Formula	Space group	Case	Method	Remark	Result	measured
monoclinic PdSb	P2₁/m, no. 11	-	DFT (r2SCAN)	-	energy above the hull (EAH) 102 meV/atom; cohesive energy per atom 3.65 eV/atom; density of states at the Fermi level 0.47 per eV per atom; unrenormalized Sommerfeld coefficient γ0 2.22 mJ/(mol K²); D_calc 9.53 g/cm³; ΔEf with SOC -0.319 eV/atom	PdSb (sudburyite, P63/mmc): density 9.41 g/cm³ (calculated from X-ray cell)
Ti2S	Pnma	-	DFT (r2SCAN)	-	energy above the hull (EAH) 50 meV/atom; cohesive energy per atom 5.27 eV/atom; density of states at the Fermi level 0.66 per eV per atom; unrenormalized Sommerfeld coefficient γ0 4.62 mJ/(mol K²); D_calc 4.95 g/cm³	Ti2S (Pnnm): density 4.6 g/cm³
tetragonal B₂CRh₂Tb	I4/mmm, no. 139	(1 0 0) slab, 3.8 Å thin film	PBEsol+DMFT	-	γel 5.202 mJ/(mol K²)	-
rhombohedral N₁₆O₉WZr₁₅	R3, no. 146	-	r2SCAN, quasi-harmonic to first order, at constant pressure, with the electrons' part, if any	-	r2SCAN-calculated heat capacity Cp at room temperature 775 J/(mol K)	-
orthorhombic AuBa₂Ge	Cmcm, no. 63	-	DFT (r2SCAN)	-	energy above the hull (EAH) 53 meV/atom; cohesive energy per atom 3.54 eV/atom; density of states at the Fermi level 0.56 per eV per atom; unrenormalized Sommerfeld coefficient γ0 5.28 mJ/(mol K²); D_calc 6.33 g/cm³; ΔEf with SOC -0.694 eV/atom	-
hexagonal Ba₃HfMn₂O₉	P6₃/mmc, no. 194	-	r2SCAN+U	-	CV at 50 K 54 J/(mol K); CV at 100 K 134 J/(mol K); CV at 200 K 243 J/(mol K); CV at 298 K 297 J/(mol K); CV at 600 K 351 J/(mol K); CV at 1000 K 366 J/(mol K)	-
cubic LiO₄Sc₃	Pm3̄m, no. 221	-	r2SCAN, harmonic	-	first phonon band gap edge ratio from r2SCAN (upper/lower, 1 when there is no gap) 1; vibrational zero-point energy at the r²SCAN level 65.3 meV/atom; lattice vibrational entropy (r2SCAN, T = 298 K) 130.4 J/(mol K)	-
Mg2Co2Si	P4/mbm	-	PBEsol+DMFT	-	γel 14.055 mJ/(mol K²)	-
Fe4O5	Cmcm	-	r2SCAN+U	-	CV at 50 K 19.8 J/(mol K); CV at 100 K 70.2 J/(mol K); CV at 200 K 145.8 J/(mol K); CV at 298 K 180.9 J/(mol K); CV at 600 K 211.5 J/(mol K); CV at 1000 K 219.6 J/(mol K)	-
Ba6Bi6O17	Immm	-	DFT (r2SCAN)	-	energy above the hull (EAH) 60 meV/atom; cohesive energy per atom 4.52 eV/atom; density of states at the Fermi level 0.11 per eV per atom; unrenormalized Sommerfeld coefficient γ0 7.5 mJ/(mol K²); D_calc 7.76 g/cm³; ΔEf with SOC -1.869 eV/atom	-
cubic Cu₅Sn	F4̄3m, no. 216	-	r2SCAN, quasi-harmonic to first order, at constant pressure, with the electrons' part, if any	-	r2SCAN-calculated heat capacity Cp at room temperature 153.6 J/(mol K)	-
orthorhombic AlCrMg₁₄	Amm2, no. 38	-	DFT (r2SCAN)	-	energy above the hull (EAH) 67 meV/atom; cohesive energy per atom 1.90 eV/atom; density of states at the Fermi level 0.38 per eV per atom; unrenormalized Sommerfeld coefficient γ0 14.6 mJ/(mol K²); D_calc 2.02 g/cm³	-
cubic In₄K₃Pt₄	I4̄3m, no. 217	-	a learned potential, harmonic, on a structure that the potential relaxed and DFT didn't	-	first phononic band gap edge ratio from a machine-learned interatomic potential (upper/lower, 1 when there is no gap) 1.13; ZPE (MLIP) 20.4 meV/atom; harmonic lattice entropy at 298 K from ML force field phonons 485 J/(mol K)	-
A15 V3Ga	Pm-3n	-1.5% biaxial strain in the (001) plane	PBEsol+DMFT	-	γel 20.076 mJ/(mol K²)	unstrained V3Ga (Pm-3n): Sommerfeld coefficient 96.8 mJ/(mol K²)
trigonal AlO₃Sn	P3̄1m, no. 162	-	DFT (r2SCAN)	-	CV at 50 K 11.0 J/(mol K); CV at 100 K 30.5 J/(mol K); CV at 200 K 65.5 J/(mol K); CV at 298 K 88.0 J/(mol K); CV at 600 K 113.0 J/(mol K); CV at 1000 K 120.0 J/(mol K)	-
hexagonal P₃Ti₅	P6₃/mcm, no. 193	-	DFT (r2SCAN)	-	CV at 50 K 20.0 J/(mol K); CV at 100 K 77.6 J/(mol K); CV at 200 K 148.0 J/(mol K); CV at 298 K 172.8 J/(mol K); CV at 600 K 192.8 J/(mol K); CV at 1000 K 196.8 J/(mol K)	-
orthorhombic SeTi	Pnma, no. 62	(001) biaxial strain, ε = -3.6%	PBEsol+DMFT	-	γel 3.210 mJ/(mol K²)	-
orthorhombic Cr₂Ni₃O₈	C222₁, no. 20	-	r2SCAN+U	-	S_vib(50 K) 8 J/(mol K); S_vib(100 K) 43 J/(mol K); S_vib(200 K) 139 J/(mol K); S_vib(298 K) 225 J/(mol K); S_vib(600 K) 417 J/(mol K); S_vib(1000 K) 573 J/(mol K)	-
orthorhombic Hf₃ScZn₄	Pmmm, no. 47	-	DFT (r2SCAN)	-	energy above the hull (EAH) 23 meV/atom; cohesive energy per atom 3.89 eV/atom; density of states at the Fermi level 0.59 per eV per atom; unrenormalized Sommerfeld coefficient γ0 11.12 mJ/(mol K²); D_calc 9.82 g/cm³; ΔEf with SOC -0.267 eV/atom	-
hexagonal AlHf₃Sb₂Zr₃	P6̄2m, no. 189	-	DFT (r2SCAN)	-	energy above the hull (EAH) 0.0 meV/atom; cohesive energy per atom 5.62 eV/atom; density of states at the Fermi level 0.31 per eV per atom; unrenormalized Sommerfeld coefficient γ0 6.48 mJ/(mol K²); D_calc 9.14 g/cm³; ΔEf with SOC -0.644 eV/atom	-
cubic B₆Ca	Pm3̄m, no. 221	-	DFT (r2SCAN)	-	energy above the hull (EAH) 0.0 meV/atom; cohesive energy per atom 6.08 eV/atom; density of states at the Fermi level 0.015 per eV per atom; unrenormalized Sommerfeld coefficient γ0 0.28 mJ/(mol K²); D_calc 2.46 g/cm³	density 2460 kg/m³ (B6Ca type)
amorphous Si₇₄N₁₇H₉ (2.413 g/cc)	-	-	r2SCAN+rVV10	a learned potential made the glass	vibrational entropy at room temperature 1.97 k_B per atom; ZPVE 85.8 meV/atom	-
tetragonal CaCoFeSi₂	I4̄m2, no. 119	-	DFT (r2SCAN)	-	energy above the hull (EAH) 54 meV/atom; cohesive energy per atom 4.58 eV/atom; density of states at the Fermi level 0.49 per eV per atom; unrenormalized Sommerfeld coefficient γ0 5.75 mJ/(mol K²); D_calc 4.63 g/cm³	-
BaAg2S2	P-3m1	-	DFT (r2SCAN)	-	lowest zone-centre optic mode frequency (negative when imaginary) 51.77 1/cm; mean coefficient of linear thermal expansion at room temperature 22.15 ppm/K; CTE perpendicular to c at room temperature 24.93 ppm/K; CTE ∥ c at room temperature 16.59 ppm/K; Grüneisen coefficient at a temperature of 300 K 2.243; Cp (300 K) 125.25 J/(mol K)	-
SnTiSSe3	Pm	-	PBEsol+DMFT	-	γel 3.132 mJ/(mol K²)	-
amorphous B₆₀H₄₀ (at.%, 1.435 g/cc)	-	-	r2SCAN+rVV10	a learned potential made the glass	vibrational entropy at room temperature 0.716 k_B per atom; ZPVE 180 meV/atom	-
tetragonal La₃RhTe₂	I4/mmm, no. 139	-	r2SCAN+rVV10	-	energy above the hull (EAH) 61 meV/atom; cohesive energy per atom 5.35 eV/atom; density of states at the Fermi level 0.68 per eV per atom; unrenormalized Sommerfeld coefficient γ0 9.60 mJ/(mol K²); D_calc 6.73 g/cm³; ΔEf with SOC -1.422 eV/atom	-
Y3Ag4Al2	C2/m	-	DFT (r2SCAN)	-	energy above the hull (EAH) 43 meV/atom; cohesive energy per atom 3.82 eV/atom; density of states at the Fermi level 0.58 per eV per atom; unrenormalized Sommerfeld coefficient γ0 12.33 mJ/(mol K²); D_calc 6.38 g/cm³	-
trigonal AsGd₃S₂	P3̄m1, no. 164	-	DFT (r2SCAN)	-	energy above the hull (EAH) 6 meV/atom; cohesive energy per atom 5.58 eV/atom; density of states at the Fermi level 0.38 per eV per atom; unrenormalized Sommerfeld coefficient γ0 5.40 mJ/(mol K²); D_calc 7.33 g/cm³	-
SnSi5C6	Pmm2	-	DFT (r2SCAN)	-	lowest zone-centre optic mode frequency (negative when imaginary) 143.8 1/cm; mean coefficient of linear thermal expansion at room temperature 2.597 ppm/K; Grüneisen coefficient at a temperature of 300 K 0.763; Cp (300 K) 172.0 J/(mol K); third-law entropy at 298.15 K 122.9 J/(mol K)	-
orthorhombic Sc₃Si₄Y₂	Pnma, no. 62	-	DFT (r2SCAN)	-	energy above the hull (EAH) 0.0 meV/atom; cohesive energy per atom 5.23 eV/atom; density of states at the Fermi level 0.79 per eV per atom; unrenormalized Sommerfeld coefficient γ0 16.83 mJ/(mol K²); D_calc 3.85 g/cm³	-
hexagonal GeNi₂	P6̄2m, no. 189	-	r2SCAN, harmonic, at constant volume	-	r²SCAN-calculated harmonic lattice heat capacity Cv at 298 K 69.6 J/(mol K)	-